crystal, symmetry, system, functional, result
Cs2Cu2ZrTe4, No. 21, -, r2SCAN+rVV10, elastic constant (C44) 18.6 GPa; elastic constant (C55) 18.3 GPa; elastic constant (C66) 18.9 GPa
Sr4As2Te, No. 122, "V_Te⁰ center, Te-rich", r2SCAN+rVV10, defect formation energy 4.43 eV
Tl2CaSnO6, R3, -, DFT-r2SCAN, volume 13.8 Å³/atom
SrAl2H2(0001) slab, No. 164, "top layer a half-occupied layer of Sr, then H", DFT-r2SCAN, work function 1.34 eV
GaAl3N3As, P3m1, -, PET-OMAD-S (machine-learned potential), lowest optical phonon at the zone centre (negative if imaginary) 82.53 cm⁻¹
Be2Al2Si2P3N3, No. 1, -, r2SCAN+D3(BJ), mean electron mass 0.46 m_e
SrPuCl6, No. 148, -, r2SCAN+rVV10, "sizes of spin moments (with spin-orbit coupling, Pu) 3.67 μB; net spin moment (with spin-orbit coupling) 3.84 μB per formula unit"
Ti5TaSb2, No. 115, "V_Ti⁰ center (site 2 of 2), 32-atom cell", DFT-PBEsol, density of states within about 0.4 eV of the Fermi level 1.279 states/eV per atom